DFT (PBEsol) run on Cd₃HgSeTe₃ (R3m, No. 160) finished: volume of the unit cell (hexagonal axes) = 785.6 Å³, number of atoms in the cell = 24
DFT (r2SCAN) run on intermetallic Mn₅ZnGa₄ (P4/mmm, No. 123) finished: volume of the unit cell = 135.4 Å³, number of formula units Z = 1
PET-MAD-S 1.6 (machine-learned potential) run on zinc-blende indium mononitride finished: volume of the unit cell = 124.8 Å³, number of formula units Z = 4
rev-vdW-DF2 run on Zr2Ag (I4/mmm) finished: volume of the unit cell (Z = 2) = 126.0 Å³
DFT (r2SCAN) run on potassium mercury iridium oxide (K₂Hg₃IrO₆) (C2/m, No. 12) finished: volume of the unit cell = 377.8 Å³, number of formula units Z = 2, volume per atom = 15.74 Å³
MACE-MPA-0 (machine-learned potential) run on Ti₃SiO₈ (C2/m, No. 12) finished: volume of the unit cell (24 atoms) = 238.5 Å³
PBEsol+D3(BJ) run on gallium aluminum phosphide (Ga₃Al₂P₅) (Imm2, No. 44) finished: volume of the unit cell (20 atoms) = 402.0 Å³
DFT (r2SCAN) run on layered LiVO₂ finished: volume of the unit cell (hexagonal axes) = 105.5 Å³, number of formula units Z = 3, volume per atom = 8.790 Å³
DFT (r2SCAN) run on thallium titanium oxide (Tl₂Ti₂O₇) (Fd3̄m, No. 227) finished: volume of the unit cell = 1041 Å³, number of formula units Z = 8
DFT (r2SCAN) run on TaNi14Sn (P4/mmm) finished: volume of the unit cell (Z = 1) = 182.9 Å³, volume per atom = 11.43 Å³
DFT (PBE) run on GaAl₃N₃P (P3m1, No. 156) finished: volume of the unit cell (8 atoms) = 104.4 Å³
DFT (r2SCAN) run on Tb2FeSi2 (C2/m) finished: volume of the unit cell (20 atoms) = 391.2 Å³